Simulation summary

1. LaYTe3(011) slab (Cmcm, orthorhombic), outermost layer Te, subsurface Te and Te: r2SCAN+rVV10 calculated surface bandgap Eg 0.31 eV
2. C32H24N2O8Rh2(001) slab (C2/m, monoclinic), outermost layer H, subsurface C, 2 H, 2 C, 2 C, 2 H, C, H, C, C, 2 H and C2O2: r2SCAN+rVV10 calculated surface bandgap Eg 1.66 eV
3. Sr3SnS4 (I4/mmm), (101) surface, ending in half a plane of SnS over SrS: r2SCAN+rVV10 calculated surface bandgap Eg 1.13 eV
4. Ag5Hg4P8Cl5(001) slab (C2/m, monoclinic), outermost layer a half layer of Ag, subsurface 2 Cl: DFT-r2SCAN calculated surface bandgap Eg 1.38 eV
5. Yb2MgS4 thiospinel(111) slab, outermost layer a half layer of Yb, subsurface Mg: DFT-r2SCAN calculated surface bandgap Eg 0.00 eV
6. Ba2AgTeO6(001) slab (I4/m, tetragonal), outermost layer a half layer of Ba, subsurface O: DFT-r2SCAN calculated surface bandgap Eg 0.00 eV
7. NbS3-I(001) slab (P-1, triclinic), outermost layer 2 S, subsurface 2 S and Nb: r2SCAN+rVV10 calculated surface bandgap Eg 0.47 eV
8. mawsonite (Cu6Fe2SnS8), (110) face, outermost layer a half layer of Cu, subsurface 2 S: DFT-r2SCAN calculated surface bandgap Eg 0.27 eV
9. K3SmAs2S8(110) slab (C2/c, monoclinic), outermost layer a half layer of K, subsurface As: r2SCAN+rVV10 (remark: 4f levels left out) calculated surface bandgap Eg 1.47 eV
10. NaNd2OsO6(010) slab (P21/c, monoclinic), outermost layer O, subsurface O: DFT-r2SCAN (remark: 4f levels left out) calculated surface bandgap Eg 0.90 eV
11. RbTbSe2(10-11) slab (R-3m, rhombohedral), outermost layer a half layer of Rb, subsurface Se: r2SCAN+rVV10 (remark: 4f levels left out) calculated surface bandgap Eg 2.21 eV
12. YAlCO(11-20) slab (P63mc, hexagonal), outermost layer YAlCO, subsurface YAlCO: DFT-r2SCAN calculated surface bandgap Eg 1.67 eV
13. ZnInGaO4(11-20) slab (R3m, rhombohedral), outermost layer ZnInGaO4, subsurface ZnInGaO4: DFT-r2SCAN calculated surface bandgap Eg 1.77 eV
14. SrGa2(P2O7)2(112) slab (P-1, triclinic), outermost layer a half layer of O, subsurface O: DFT-r2SCAN calculated surface bandgap Eg 4.65 eV
15. Sr2Sb2O2S3(010) slab (C2/m, monoclinic), outermost layer Sr2Sb2O2S3, subsurface Sr2Sb2O2S3: DFT-r2SCAN calculated surface bandgap Eg 0.00 eV
16. wurtzite GaAs(10-10) slab, outermost layer GaAs, subsurface GaAs: DFT-r2SCAN calculated surface bandgap Eg 0.97 eV
17. FeB4O7(100) slab (P21/m, monoclinic), outermost layer BO, subsurface 3 O: r2SCAN+U calculated surface bandgap Eg 2.41 eV
18. Ba2Cd(BO3)2(20-1) slab (C2/m, monoclinic), outermost layer O, subsurface B: DFT-r2SCAN calculated surface bandgap Eg 2.61 eV
19. Cu2In2O5(110) slab (Pna21, orthorhombic), outermost layer O, subsurface Cu, InO (out of In2O) and InO3: DFT-r2SCAN calculated surface bandgap Eg 0.43 eV